{"compound": "Cu3SbSe4", "space_group": "P-43m, cubic", "system": "at 300 K", "method": "r²SCAN", "ω at 50% κ_ph accumulation (100 nm grains) [cm-1]": 47, "ω at 90% κ_ph accumulation (100 nm grains) [cm-1]": 96}
{"compound": "Eu2Sn2O7", "space_group": "Fd-3m", "system": "at 600 K", "method": "r²SCAN", "ω at 50% κ_ph accumulation (100 nm grains) [cm-1]": 63, "ω at 90% κ_ph accumulation (100 nm grains) [cm-1]": 228}
{"compound": "Ca4BiAsO", "space_group": "I4mm, tetragonal", "system": "at 300 K", "method": "r²SCAN", "ω at 50% κ_ph accumulation (100 nm grains) [cm-1]": 60, "ω at 90% κ_ph accumulation (100 nm grains) [cm-1]": 252}